DFT results

Within MS1, Na2PdH6 in Fm-3m is found to have a unit-cell volume of 384.7 Å³ and a number of atoms in the cell of 36. Within MACE-MPA-0 (machine-learned potential), HfNb3Al2C2 in P3m1 is found to have a unit-cell volume (8 atoms) of 122.3 Å³. Within PET-OMat-S (machine-learned potential), RbC8 in P6/mmm is found to have a unit cell volume of 125.4 Å³, a number of formula units Z of 1 and a volume per atom of 13.93 Å³. In2Ga2PSbAs2 in Pm was studied in AM05, where its cell volume V equals 210.0 Å³ and its number of formula units Z equals 1. Within PET-OMat-S (machine-learned potential), CoPdNi2Ge4 in Pm is found to have a unit cell volume (8 atoms) of 114.1 Å³. Zr2Nb4TaMoGe4 in I4mm was studied in PET-OMAD-S (machine-learned potential), where its cell volume V (Z = 2) equals 413.1 Å³. CaBeSiO4 in Cc was studied in r2SCAN meta-GGA, where its volume of the conventional unit cell (28 atoms) equals 311.9 Å³ and its volume per atom equals 11.14 Å³. Within r2SCAN meta-GGA, KBaYF6 in F-43m is found to have a conventional cell volume (36 atoms) of 840.6 Å³. Within DFT-LDA, 4H-Ag in P63/mmc is found to have a cell volume V of 65.31 Å³, a number of atoms in the cell of 4 and a volume per atom of 16.33 Å³. Within DFT-LDA, PbTaNb2O6 in Amm2 is found to have a volume of the unit cell (20 atoms) of 248.5 Å³. Within HSE06 hybrid DFT, Li4TeO5 in P-1 is found to have a conventional cell volume of 182.6 Å³, a number of atoms in the cell of 20 and a volume per atom of 9.130 Å³. Within r2SCAN meta-GGA, HfV6Ge6 in P6/mmm is found to have a volume of the conventional unit cell (Z = 1) of 192.8 Å³ and a volume per atom of 14.83 Å³.